Simulation summary

Task: estimate the r2SCAN meta-GGA result for Sr5Mg intermetallic (No. 123).
Answer: E_coh 1.78 eV atom⁻¹ and mass per unit volume 2.55 g/cm³

Task: estimate the r2SCAN meta-GGA result for lithium rhodium boride (Li2Rh3B2) (No. 55).
Answer: intensity reflection coefficient at 450 nm 42 %, intensity reflection coefficient at 550 nm 49 %, intensity reflection coefficient at 633 nm 49 % and intensity reflection coefficient at 650 nm 49 %

Task: estimate the r2SCAN with HSE06's shift result for SiN glass (atomic ratio Si:N = 87:13, ρ = 2.238 g/cm³) (remark: a learned potential made the glass; this method failed a lab check: refractive index).
Answer: real part of the refractive index at 633 nm 3.865

Q: What does r2SCAN+rVV10 give for C15 YPt2(110) grown on pyrochlore Gd2Sn2O7(110)?
A: The minimum distance across the interface d_min is 2.13 Å and the interface dipole potential is -0.31 eV.

Q: What does r2SCAN+U shifted to the HSE06 gap give for manganese tin fluoride (MnSnF6) (No. 225)?
A: The direct optical absorption onset E_onset at 10 μm⁻¹ is 5.44 eV, the α_dir(589 nm) is 0.00 per μm and the ideal PCE at 0.5 μm absorber thickness (direct transitions only) is 0.0 %.

Task: estimate the r2SCAN+rVV10 result for hexagonal WC(10-10) grown on L21 Co2FeAl(100).
Answer: interface separation energy 5.97 J m⁻², minimum distance across the interface d_min 2.00 Å and contact potential difference Φ(film) − Φ(substrate) 1.37 eV

Task: estimate the PET-OMat-S (machine-learned potential) result for ytterbium indium oxide (YbIn2O4) (No. 12).
Answer: volume 15.3 Å³/atom

Q: What does r2SCAN meta-GGA give for Sr3CaMn2O5S2 (I-4m2) (at 300 K)?
A: The lattice thermal conductivity is 4.1 W/mK, the monoisotopic lattice thermal conductivity is 4.1 W/mK, the lattice thermal conductivity of a polycrystal with 100 nm grains is 3.0 W/mK, the lattice contribution to the thermal diffusivity is 1.9 mm²/s, the C_V is 2.14 MJ/(m³ K) and the anharmonic phonon linewidth as a percentage of phonon frequency (weighted by heat capacity) is 2.7.

Task: estimate the r2SCAN meta-GGA result for the (11-21) surface of LuMgAg (P-62m).
Answer: E_surf 1.08 J m⁻²

Task: estimate the r2SCAN meta-GGA result for nickel tin silicide (Ni9SnSi2) (No. 123).
Answer: 3p-projected electron count per Si site in the occupied bands 3.0 and normalized first moment of the occupied Si 3p projected density of states about E_F -5.09 eV

Task: estimate the r2SCAN meta-GGA result for TiRhPtAu intermetallic (No. 119).
Answer: incompressibility 222 GPa

Q: What does r2SCAN+rVV10 give for CsErSiS4(011) (No. 19) (terminated by S (out of 3 S) over a half layer of Er, S, Si, 2 S (out of 3 S) and Cs)?
A: The Δz of surface S (positive away from the slab center) is -0.12 Å.

Task: estimate the r2SCAN meta-GGA result for CuGaSnS4 (I-4).
Answer: centre of the most intense infrared absorption band 322 cm⁻¹, integrated IR intensity (strongest peak) 827 km/mol, total integrated IR intensity 1783 km/mol and highest polar longitudinal optical phonon frequency 375 cm⁻¹

Task: estimate the r2SCAN+rVV10 result for amorphous As37Ga23S40 (remark: a learned potential made the glass).
Answer: harmonic specific heat at 500 K 0.426 J g⁻¹ K⁻¹ and harmonic specific heat at 600 K 0.430 J g⁻¹ K⁻¹

Task: estimate the PBEsol+DMFT at 600 K with a fixed double counting result for dysprosium nickel silicide (Dy3NiSi2) (No. 62) (remark: 4f levels left out).
Answer: magnetic-ion share of the DMFT DOS at the gap edge where that share is smaller (0 if gapless or if a wide band sets the gap) 0.00 %

Q: What does r2SCAN+D3 give for lithiophilite (LiMnPO4) (remark: D3 may have made this false; in its own antiferromagnetic order)?
A: The net magnetic moment μ is 0.00 Bohr magnetons per atom.